monoclinic NbCl4 (C2/m, No. 12), at T = 300 K by r2SCAN+rVV10 => frequency ω at which the normalized cumulative κ_L of 100 nm grains reaches 50% 59 cm⁻¹, frequency ω at which the normalized cumulative κ_L of 100 nm grains reaches 90% 188 cm⁻¹
orthorhombic PdPtS2 (Pmna, No. 53), at T = 300 K by r²SCAN => frequency ω at which the normalized cumulative κ_L of 100 nm grains reaches 50% 76 cm⁻¹, frequency ω at which the normalized cumulative κ_L of 100 nm grains reaches 90% 160 cm⁻¹
alpha-Ta3Ge, at T = 600 K by r²SCAN => frequency ω at which the normalized cumulative κ_L of 100 nm grains reaches 50% 52 cm⁻¹, frequency ω at which the normalized cumulative κ_L of 100 nm grains reaches 90% 105 cm⁻¹
rhombohedral PdPtF6 (R-3, No. 148), at T = 300 K by r²SCAN => frequency ω at which the normalized cumulative κ_L of 100 nm grains reaches 50% 62 cm⁻¹, frequency ω at which the normalized cumulative κ_L of 100 nm grains reaches 90% 114 cm⁻¹
HP-KB3O5, at T = 600 K by r²SCAN => frequency ω at which the normalized cumulative κ_L of 100 nm grains reaches 50% 245 cm⁻¹, frequency ω at which the normalized cumulative κ_L of 100 nm grains reaches 90% 812 cm⁻¹
tetragonal ordered InSb0.5P0.5 (I-42d, No. 122), at T = 300 K by r2SCAN+rVV10 => frequency ω at which the normalized cumulative κ_L of 100 nm grains reaches 50% 54 cm⁻¹, frequency ω at which the normalized cumulative κ_L of 100 nm grains reaches 90% 124 cm⁻¹
Li2CdSnS4 (Pmn21), at 300 K by r²SCAN => frequency ω at which the normalized cumulative κ_L of 100 nm grains reaches 50% 47 cm⁻¹, frequency ω at which the normalized cumulative κ_L of 100 nm grains reaches 90% 130 cm⁻¹
orthorhombic NdOF (Pnma, No. 62), at T = 300 K by r²SCAN => frequency ω at which the normalized cumulative κ_L of 100 nm grains reaches 50% 79 cm⁻¹, frequency ω at which the normalized cumulative κ_L of 100 nm grains reaches 90% 293 cm⁻¹
hexagonal Hg3AsS4Cl (P63mc, No. 186), at T = 300 K by r2SCAN+rVV10 => frequency ω at which the normalized cumulative κ_L of 100 nm grains reaches 50% 28 cm⁻¹, frequency ω at which the normalized cumulative κ_L of 100 nm grains reaches 90% 96 cm⁻¹
Cu3(OH)2F4 (P21/c), at 300 K by r²SCAN => frequency ω at which the normalized cumulative κ_L of 100 nm grains reaches 50% 63 cm⁻¹, frequency ω at which the normalized cumulative κ_L of 100 nm grains reaches 90% 188 cm⁻¹
LaCrSe3 (Pnma), at 600 K by r²SCAN => frequency ω at which the normalized cumulative κ_L of 100 nm grains reaches 50% 63 cm⁻¹, frequency ω at which the normalized cumulative κ_L of 100 nm grains reaches 90% 125 cm⁻¹
Cs4IrO4 (C2/m), at 300 K by r²SCAN => frequency ω at which the normalized cumulative κ_L of 100 nm grains reaches 50% 37 cm⁻¹, frequency ω at which the normalized cumulative κ_L of 100 nm grains reaches 90% 251 cm⁻¹
Mg2TaVO6 (R3), at 300 K by r2SCAN+U => frequency ω at which the normalized cumulative κ_L of 100 nm grains reaches 50% 85 cm⁻¹, frequency ω at which the normalized cumulative κ_L of 100 nm grains reaches 90% 286 cm⁻¹
tetragonal Mg3BN3 (P4/mmm, No. 123), at T = 300 K by r²SCAN => frequency ω at which the normalized cumulative κ_L of 100 nm grains reaches 50% 196 cm⁻¹, frequency ω at which the normalized cumulative κ_L of 100 nm grains reaches 90% 352 cm⁻¹
monoclinic Rb2NaPaTe4 (P2/m, No. 10), at T = 300 K by r2SCAN+rVV10 => frequency ω at which the normalized cumulative κ_L of 100 nm grains reaches 50% 37 cm⁻¹, frequency ω at which the normalized cumulative κ_L of 100 nm grains reaches 90% 79 cm⁻¹
monoclinic Ba2MoO3F4 (Cc, No. 9), at T = 300 K by r²SCAN => frequency ω at which the normalized cumulative κ_L of 100 nm grains reaches 50% 46 cm⁻¹, frequency ω at which the normalized cumulative κ_L of 100 nm grains reaches 90% 685 cm⁻¹